First-principles data

tetragonal MoNi3Zn2 in P4/mmm
functional: AM05
unit cell volume: 71.11 Å³
number of formula units Z: 1

rhombohedral MgS2 in R-3m
functional: MS0
unit cell volume (hexagonal axes, 9 atoms): 183.9 Å³

tetragonal CaAu2GaGe in I4mm
functional: optB86b-vdW
unit cell volume: 205.8 Å³
number of atoms in the cell: 10
volume per atom: 20.58 Å³

tetragonal Cs2PdF4 in I4/mmm
functional: LDA
unit cell volume: 257.0 Å³
number of formula units Z: 2
volume per atom: 18.36 Å³

trigonal RbBiMnF6 in P312
functional: r2SCAN+U
unit cell volume: 179.0 Å³
number of atoms in the cell: 9
volume per atom: 19.89 Å³

C5Si3 in Amm2
functional: LDA
unit cell volume: 150.0 Å³
number of formula units Z: 2

monoclinic ScIn2SiS2 in C2/c
functional: BEEF-vdW
unit cell volume: 554.9 Å³
number of atoms in the cell: 24

orthorhombic BaIr2Ga5 in Immm
functional: r²SCAN
unit cell volume (Z = 2): 329.9 Å³